Computed values

| compound | symmetry | system | theory | remark | result | expt. |
|---|---|---|---|---|---|---|
| C$_{9}$H$_{5}$N$_{3}$ | P2$_{1}$/c, No. 14 | C vacancy (VC), Wyckoff position 4e at (0.17, 0.23, 0.48), chemical potentials fixed by the host's decomposition products | r2SCAN+rVV10 with HSE06 band edges | - | charge-state 0 formation energy (E$_{F}$ at the VB maximum) 0.14 eV | - |
| Al2SnO4 | Ama2 | at 300 K | r²SCAN | - | κ$_{L}$,a 5.3 W/mK; κ$_{L}$ along b 5.4 W/mK; κ$_{L}$,c 5.4 W/mK | - |
| NaCaBeF$_{5}$ | C2/c, No. 15 | - | r2SCAN shifted to the HSE06 gap | - | n$_{∞}$ 1.35; ion-clamped dielectric constant 1.83; refractive index at 589 nm 1.36; optical anisotropy Δn in the long-wavelength limit 0.016; optical birefringence at 589 nm 0.017; Abbe value 110 | - |
| IrSi on Si(001), with segregated Pd | - | - | r²SCAN | - | specific interface energy γ$_{i}$ 0.98 J m-2 | - |
| VFe5Al4 | P4/mmm | - | SevenNet-l3i5 (machine-learned potential) | - | elastic constant C$_{44}$ 114.5 GPa; Poisson's ratio (Hill) 0.301; polycrystalline P-wave velocity 7.111 km s⁻¹; S-wave velocity of the polycrystalline material 3.797 km s⁻¹; Debye temperature from elastic constants 555.2 K | - |
| BaNdCo$_{2}$O$_{5}$ | P4/mmm, No. 123 | - | r²SCAN | - | T$_{N}$ (without 4f moments) 175 K; mean-field transition temperature T$_{MF}$ without 4f moments 252 K; θ$_{CW}$ without 4f moments 61 K; magnon bandwidth 71 meV; maximum magnon velocity 12 km s⁻¹; minimum magnon velocity v$_{min}$ 6.2 km s⁻¹ | - |
| SrTaO$_{2}$N | Ama2, No. 40 | - | r²SCAN | - | number of electrons in occupied 5d states per Ta atom 2.5; DOS-weighted average of E − E$_{VBM}$ over occupied Ta 5d states -4.32 eV; number of electrons in occupied 2p states per O atom 5.1; DOS-weighted average of E − E$_{VBM}$ over occupied O 2p states -3.71 eV; number of electrons in occupied 2p states per N atom 4.3; DOS-weighted average of E − E$_{VBM}$ over occupied N 2p states -2.36 eV | - |
| HfTaMn | Imma, No. 74 | - | r²SCAN | - | Fermi-level density of states 0.78 per eV per atom | - |
| NiSi(001) contact on BaAgSb(10$\bar{1}$0) | - | - | r2SCAN+rVV10 with HSE06 band edges | this method failed a lab check: a barrier's change between two metals on one substrate | electron Schottky barrier 0.63 eV; hole Schottky barrier -0.28 eV | - |
| BaSnS2 | P21/c | - | revPBE+D3 | - | calculated direct band gap 1.87 eV | band gap = 2.4 eV (monoclinic) |
| Na4Y3SbTe8 | R-3m | - | r2SCAN+rVV10 | - | number of electrons in occupied 5p states per Te atom 4.8; DOS-weighted average of E − E$_{VBM}$ over occupied Te 5p states -1.71 eV | - |
| ScRu4Ga4 | I4/mmm | - | r²SCAN | - | V/N 16 Å3/atom | - |